First-principles data

With r2SCAN+rVV10, we obtain for In2GaAs3 in I-4m2 (temp. 600 K) a 50% thermal conductivity accumulation frequency at 100 nm grain size of 52 1/cm and a 90% thermal conductivity accumulation frequency at 100 nm grain size of 126 1/cm.